| crystal | symmetry | theory | result |
|---|---|---|---|
| InLa2Zn6 | P-3m1, no. 164 | DFT-r2SCAN | interband part of Im ε(ω) at a photon energy of 0.5 eV 106; interband part of Im ε(ω) at a photon energy of 0.75 eV 57; interband part of Im ε(ω) at a photon energy of 1 eV 35; interband part of Im ε(ω) at a photon energy of 1.25 eV 36; interband part of Im ε(ω) at a photon energy of 1.5 eV 32; interband part of Im ε(ω) at a photon energy of 2 eV 21 |
| Ag3AsCa3Sb2 | P-62m, no. 189 | DFT-r2SCAN | interband part of Im ε(ω) at a photon energy of 3 eV 16; interband part of Im ε(ω) at a photon energy of 5 eV 6.7 |
| NbNi5Sn5Ti4 | R3m, no. 160 | DFT-r2SCAN | interband part of Im ε(ω) at a photon energy of 0.5 eV 3.4; interband part of Im ε(ω) at a photon energy of 0.75 eV 2.1; interband part of Im ε(ω) at a photon energy of 1 eV 0.99; interband part of Im ε(ω) at a photon energy of 1.25 eV 3.7; interband part of Im ε(ω) at a photon energy of 1.5 eV 16; interband part of Im ε(ω) at a photon energy of 2 eV 29 |
| Au9Bi2Ca | R-3m, no. 166 | DFT-r2SCAN | interband part of Im ε(ω) at a photon energy of 3 eV 15; interband part of Im ε(ω) at a photon energy of 5 eV 5.4 |
| HfNiSc2 | Cmcm, no. 63 | DFT-r2SCAN | interband part of Im ε(ω) at a photon energy of 3 eV 12; interband part of Im ε(ω) at a photon energy of 5 eV 6.9 |
| Mg3NiAg2In3 | P-62m | DFT-r2SCAN | interband part of Im ε(ω) at a photon energy of 3 eV 10; interband part of Im ε(ω) at a photon energy of 5 eV 3.1 |
| ScZn2 | Imma | DFT-r2SCAN | interband part of Im ε(ω) at a photon energy of 3 eV 9.2; interband part of Im ε(ω) at a photon energy of 5 eV 13 |
| Hf2NiZr | P4/mmm, no. 123 | DFT-r2SCAN | interband part of Im ε(ω) at a photon energy of 3 eV 13; interband part of Im ε(ω) at a photon energy of 5 eV 9.1 |
| Pd3Si2Sr2 | C2/m, no. 12 | DFT-r2SCAN | interband part of Im ε(ω) at a photon energy of 3 eV 10; interband part of Im ε(ω) at a photon energy of 5 eV 4.7 |
| Co2HfIn | P4/mmm, no. 123 | DFT-r2SCAN | interband part of Im ε(ω) at a photon energy of 0.5 eV 18; interband part of Im ε(ω) at a photon energy of 0.75 eV 8.2; interband part of Im ε(ω) at a photon energy of 1 eV 10; interband part of Im ε(ω) at a photon energy of 1.25 eV 18; interband part of Im ε(ω) at a photon energy of 1.5 eV 21; interband part of Im ε(ω) at a photon energy of 2 eV 22 |
| BaP2Sc2 | I4/mmm, no. 139 | r2SCAN+rVV10 | interband part of Im ε(ω) at a photon energy of 0.5 eV 19; interband part of Im ε(ω) at a photon energy of 0.75 eV 23; interband part of Im ε(ω) at a photon energy of 1 eV 13; interband part of Im ε(ω) at a photon energy of 1.25 eV 7.8; interband part of Im ε(ω) at a photon energy of 1.5 eV 2.6; interband part of Im ε(ω) at a photon energy of 2 eV 4.8 |
| AgNi2S4 | Fd-3m, no. 227 | DFT-r2SCAN | interband part of Im ε(ω) at a photon energy of 3 eV 9.6; interband part of Im ε(ω) at a photon energy of 5 eV 3.3 |
| CaMn4O8 | R-3m, no. 166 | r2SCAN+U | interband part of Im ε(ω) at a photon energy of 3 eV 4.8; interband part of Im ε(ω) at a photon energy of 5 eV 5.1 |
| NP3Sc8Se4 | R-3m, no. 166 | DFT-r2SCAN | interband part of Im ε(ω) at a photon energy of 3 eV 7.0; interband part of Im ε(ω) at a photon energy of 5 eV 9.5 |
| GaIr4TiZn2 | P4/mmm, no. 123 | DFT-r2SCAN | interband part of Im ε(ω) at a photon energy of 3 eV 22; interband part of Im ε(ω) at a photon energy of 5 eV 9.0 |
| FeNi3 | P4/mmm | DFT-r2SCAN | interband part of Im ε(ω) at a photon energy of 3 eV 12; interband part of Im ε(ω) at a photon energy of 5 eV 4.8 |
| CaK8Se6 | I-42m, no. 121 | r2SCAN+rVV10 | interband part of Im ε(ω) at a photon energy of 3 eV 0.01; interband part of Im ε(ω) at a photon energy of 5 eV 4.8 |
| Ge2InMgSr | I-4m2, no. 119 | DFT-r2SCAN | interband part of Im ε(ω) at a photon energy of 0.5 eV 25; interband part of Im ε(ω) at a photon energy of 0.75 eV 17; interband part of Im ε(ω) at a photon energy of 1 eV 12; interband part of Im ε(ω) at a photon energy of 1.25 eV 13; interband part of Im ε(ω) at a photon energy of 1.5 eV 16; interband part of Im ε(ω) at a photon energy of 2 eV 17 |
| B2Nb5S2 | Cmce, no. 64 | DFT-r2SCAN | interband part of Im ε(ω) at a photon energy of 0.5 eV 82; interband part of Im ε(ω) at a photon energy of 0.75 eV 62; interband part of Im ε(ω) at a photon energy of 1 eV 42; interband part of Im ε(ω) at a photon energy of 1.25 eV 29; interband part of Im ε(ω) at a photon energy of 1.5 eV 25; interband part of Im ε(ω) at a photon energy of 2 eV 20 |
| AgIn2Y | P4/mmm, no. 123 | DFT-r2SCAN | interband part of Im ε(ω) at a photon energy of 3 eV 9.2; interband part of Im ε(ω) at a photon energy of 5 eV 7.4 |
| Hf8N2O | C2/m, no. 12 | DFT-r2SCAN | interband part of Im ε(ω) at a photon energy of 3 eV 13; interband part of Im ε(ω) at a photon energy of 5 eV 7.6 |
| FePt3 | P63/mmc | DFT-r2SCAN | interband part of Im ε(ω) at a photon energy of 3 eV 17; interband part of Im ε(ω) at a photon energy of 5 eV 6.4 |
| Ir3Ge7-type Mo3Sb7 | - | DFT-r2SCAN | interband part of Im ε(ω) at a photon energy of 3 eV 27; interband part of Im ε(ω) at a photon energy of 5 eV 15 |
| FeMg2Rh3 | P4/mmm, no. 123 | DFT-r2SCAN | interband part of Im ε(ω) at a photon energy of 0.5 eV 38; interband part of Im ε(ω) at a photon energy of 0.75 eV 36; interband part of Im ε(ω) at a photon energy of 1 eV 33; interband part of Im ε(ω) at a photon energy of 1.25 eV 27; interband part of Im ε(ω) at a photon energy of 1.5 eV 28; interband part of Im ε(ω) at a photon energy of 2 eV 20 |